PBEsol predicts that Sc3GaN4 [Cm] has a volume per atom of 12.7 Å3/atom.
PBEsol gives monoclinic ordered Al0.25In0.25Ga0.5Sb [Cm] a volume per atom of 30.2 Å3/atom.